Compound & Symmetry & Case & Functional & ZPL energy for hole capture by the +1 charge state [eV] & Relaxation energy for hole capture in charge state +1 [eV] & Average phonon energy ⟨ħω⟩ for hole trapping at a defect of charge +1 [meV] & Lower limit on the Huang–Rhys factor for hole capture by a center of charge +1 & Classical hole capture barrier (q = +1) [eV] & Photoluminescence peak energy for radiative recombination of a valence-band hole with the defect in charge state +1 [eV] \\
\hline
rhombohedral HgMgO$_2$ & R-3m & interstitial Hg & r²SCAN with HSE06 band edges & 1.99 & 0.59 & 44 & 13.4 & 0.83 & 1.40 \\